Calculated properties

compound & space group & system & theory & density of states within about 0.4 eV of the Fermi level [states/eV per atom] \\
\hline
Ti-Ru-Co-Cu compound Ti₃RuCoCu & No. 99 & W on the Ti site (next to 4 Co, 4 Ru and 6 Ti), 1/12 substitution & vdW-DF3-opt1 & 0.963 \\